With CAM-B3LYP, we obtain for Na₂O [#186] (remark: doubtful: it includes the strain energy of another functional's geometry) an energy relative to the R3̄m phase of -2024 meV per atom.
Calculations on pyrite-type MnTe₂ with r2SCAN (remark: doubtful: it includes the strain energy of another functional's geometry) yield an energy relative to the R3̄m phase of 20.11 meV per atom.
With LDA, we obtain for SrCaNI [P63mc] an energy relative to the R3̄m phase of -2.04 meV per atom.